First-principles data

According to r²SCAN, GaIn₃P₄ (I4̄2m) (carriers: holes, per-atom: 0.05) has a superconducting temperature with 0.05 holes per atom in r2SCAN of 0.0 K, a superconducting temperature by anisotropic theory with 0.05 holes per atom in r2SCAN of 0.0 K, an electron-phonon coupling λ with 0.05 holes per atom in r2SCAN of 0.188 and a logarithmic mean energy of the phonons that couple with 0.05 holes per atom in r2SCAN of 17.0 meV.